Calculated properties

Compound, Space group, Case, Method, Result
monoclinic VHf2SSe5, #8, -, r2SCAN+D3(BJ), E_f -1.33 eV per atom
orthorhombic Tl3NpTe4, #65, -, r2SCAN+rVV10, E_f -0.59 eV per atom
Fe2VCl8, C2/m, -, r2SCAN+U+rVV10, computed lowest direct bandgap 1.06 eV
orthorhombic Ba3Al2As4, #62, for T = 600 K, r2SCAN+rVV10, median MFP of heat-carrying phonons 19 nm; median group speed of heat-conducting phonon modes 2.1 km/s; median τ_ph (heat carriers) 7.8 ps
film of hexagonal GaS (0001) on zircon-type YVO4 (100), -, -, r2SCAN+rVV10 with HSE06 band edges, VBM of GaS relative to YVO4 2.46 eV; CBM of GaS relative to YVO4 0.285 eV
tetragonal CaCu6Ge2, #123, -, r²SCAN, N_3d(E_F) of Ca in states/(eV·Ca atom) 0.25; N_3d(E_F) of Cu in states/(eV·Cu atom) 0.11; N_4s(E_F) of Ge in states/(eV·Ge atom) 0.048; N_4p(E_F) of Ge in states/(eV·Ge atom) 0.35
trigonal Zn3SeTe2, #156, -, mBJ, hole eff. mass (directional harmonic avg.) 0.336 mₑ
monoclinic SnHf2S2Se4, #5, -, optB88-vdW, average volume per atom 25.7 Å3/atom